Crystal, Symmetry, Case, Functional, Remark, Result
cubic SnAlPt, F-43m, -, DFT-r2SCAN, -, volumetric mass density 9.650 g/cm^3; average distance from each atom to its closest neighbor 2.670 angstrom; average distance from Sn to its 4 nearest neighbors 2.670 angstrom; average distance from Al to its 4 nearest neighbors 2.670 angstrom
tetragonal Pd4HfMg3, I4/mmm, -, DFT-r2SCAN, -, unscreened plasma frequency 5.80 eV; RMS Fermi velocity 6.33 ×10⁵ m/s; figure of merit ρ_0λ 9.80 ×10⁻¹⁶ Ω m²; minimum plasma frequency 5.72 eV; ħω_p (max) 5.97 eV; electrical resistivity times electron mean free path (ρ·λ) for transport along the best axis 8.90 ×10⁻¹⁶ Ω m²
orthorhombic Be6BPO4N4, Pnma, -, r2SCAN+rVV10, -, formation enthalpy -2.11 eV/atom
Bi2O2Se(112)/K3As(10-10) interface, -, -, r2SCAN+rVV10, -, ideal work of separation (W_sep) 0.859 J m⁻²; smallest cross-interface atomic separation 2.50 angstrom
trigonal PtBaAsO6, P312, "(0001) surface, terminated by a half-occupied layer of Ba, with 3 O beneath", DFT-r2SCAN, -, E_surf 0.86 J m⁻²
trigonal La3Sb2Te, P-3m1, -, DFT-PBEsol, -, lowest Γ-point phonon frequency excluding acoustic modes (imaginary reported as negative) 71.60 cm^-1
cubic ZrFe2Ge, Fm-3m, -, r2SCAN+SOC, -, Fe orbital moment for magnetization along the c axis 0.054 μB
triclinic AuScLu2O6, P-1, on the lattice of Lu2ScCuO6, DFT-r2SCAN, -, average distance from each atom to its closest neighbor 2.048 angstrom; mean Au-site bond distance (CN = 4) 1.972 angstrom
monoclinic Al14Ca11O32, C2, "V(O), site 4c at 0.22 0.3 0.63, in the growth that favours it most", r2SCAN with HSE06 band edges, further charges may be stable, defect formation energy with E_F halfway between the VBM and CBM -0.42 eV
CaGa2Br6, R3, -, r2SCAN+rVV10, -, E above hull 5 meV/atom; atomization energy per atom 3.23 eV/atom; volumetric mass density 3.81 g/cm^3
orthorhombic V4Si2N, Pbam, -, DFT-r2SCAN, -, per-atom electron population of the occupied V(3d) states 3.9; V 3d-band center vs. E_F (occupied states) -2.18 eV; per-atom electron population of the occupied Si(3p) states 2.9; Si 3p-band center vs. E_F (occupied states) -3.85 eV; per-atom electron population of the occupied N(2p) states 4.1; N 2p-band center vs. E_F (occupied states) -6.29 eV
triclinic Gd2Te4SO14, P-1, -, DFT-r2SCAN, -, hole effective mass at 6 degrees from the crystallographic a direction 3.0 m_0; hole mass m_h at 11° off the b-axis 11 m_0; effective mass of holes at 11° to the ab-plane normal 16 m_0
HgZnS2, P-4m2, Li on Hg's site, r2SCAN with HSE06 band edges, -, charge-state transition level (−1/+1) referenced to the VBM 0.15 eV; charge-state transition level (−1/+1) under the CBM 1.39 eV
L21 Rh2MnSb, -, -, DFT-PBEsol, -, DOS within ~0.2 eV of E_F 0.989 states/eV per atom; mean magnitude of the group velocity on the Fermi surface 2.995 10⁵ m/s; spin polarization around the Fermi energy -38.10 %; largest single-site spin moment (m_max) 3.834 μB
tetragonal Bi4Pd4Zr3, I-42m, -, DFT-r2SCAN, -, average self-force constant of Zr 147 N/m; average self-force constant of Pd 135 N/m; average self-force constant of Bi 137 N/m
monoclinic ErNaCl4, P2/c, -, r2SCAN+rVV10, -, average QTAIM charge of Na 0.89 e; average QTAIM charge of Er 2.13 e; average QTAIM charge of Cl -0.76 e
cubic ZnRuBa2O6, Fm-3m, -, DFT-PBEsol, not the ground state, lowest Γ-point phonon frequency excluding acoustic modes (imaginary reported as negative) 116.1 cm^-1
tetragonal SnNi6Ta, P4/mmm, -, DFT-r2SCAN, -, lightness (L*) 81; CIE 1976 a* coordinate 1; color parameter b* 5; C*_ab 5
orthorhombic CrZr2Hf2N5, Immm, spins alternating (110) planes, DFT-PBEsol, -, mean atomic volume 11.0 Å3/atom
orthorhombic Ga2InIr, Cmcm, -, DFT-r2SCAN, -, ε_1 at 633 nm 4.8; ε_2 at 633 nm 22
monoclinic Ti3Sr2O8, C2/m, -, DFT-r2SCAN, -, dominant Raman mode frequency 694 cm^-1; Raman peak area percent (strongest line) 15; scattering efficiency of the strongest Raman line 120 ×10⁻⁹ per cm per sr; summed Raman efficiency ΣS_i (all peaks) 810 ×10⁻⁹ per cm per sr; Tr(ε_∞)/3 4.35
rhombohedral ScSiSe3, R-3, "temperature: 300, mass of: Sc, mass: 209.0", "Boltzmann equation in r2SCAN+rVV10, with Sc's mass set to 209", -, "relative coherence contribution to the lattice thermal conductivity at 300 K (BTE, r2SCAN, one element's mass changed) 1.60 %; Γ_4ph/Γ_total of heat-carrying phonons at 300 K (r2SCAN, BTE, mass of one element changed) 5.7 %; Λ_50 at 300 K (phonon BTE, r2SCAN, mass of one element changed) 110.8 nm; a-axis lattice thermal conductivity κ_lat at 300 K with mass substitution on one element (r2SCAN, phonon BTE) 7.85 W/m·K; b-direction κ_ph at 300 K from the Peierls–Boltzmann equation at the r²SCAN level, with one element assigned a different atomic mass 7.85 W/m·K; c-axis lattice thermal conductivity at 300 K from the Boltzmann transport equation in r2SCAN with the atomic mass of one element altered 1.55 W/m·K"
Hg5S2Se3, R3m, on the lattice of Cd5S2Se3, DFT-r2SCAN, -, lowest Γ-point phonon frequency excluding acoustic modes (imaginary reported as negative) 14.59 cm^-1
cubic Ru3HfC, Pm-3m, -, DFT-r2SCAN, -, calculated SOC-corrected band gap 0.00 eV
"Ag(110)/K2SiF6(110) interface, coincidence cell 3", -, -, r2SCAN+rVV10, this method failed a lab check: work of separation, ideal work of separation (W_sep) 0.314 J m⁻²
orthorhombic WTa2Ge2Si4, C222, -, DFT-r2SCAN, -, EPC constant λ 0.193; electronic MFP λ_e (T = 300 K) 14.89 nm
orthorhombic In5CuRh6, Cmmm, -, DFT-r2SCAN, -, mean atomic volume 15.8 Å3/atom
orthorhombic SnTa6Ti, Amm2, -, DFT-r2SCAN, -, average Bader volume of Ti 11.6 Å^3; average Bader volume of Ta 18.6 Å^3; average Bader volume of Sn 23.0 Å^3
Fe5Co6Al, Immm, "(001) surface, ending in FeCo2Al over Fe2Co2", DFT-r2SCAN, -, work function φ 4.72 eV
CsCaGaS3, Cmcm, -, r2SCAN+rVV10, -, Ga–S nearest-neighbor distance 2.22 angstrom; Ca–S nearest-neighbor distance 2.81 angstrom; Cs–S nearest-neighbor distance 3.53 angstrom
P63/mmc NiSb(0001) on P-6c2 BaTiSi3O9(0001), -, -, r2SCAN+rVV10, -, smallest cross-interface atomic separation 1.97 angstrom
La5Si3/Si(111) stack, -, -, r2SCAN with HSE06 band edges, -, Schottky barrier height for electrons 0.409 eV; Schottky barrier height for holes 0.710 eV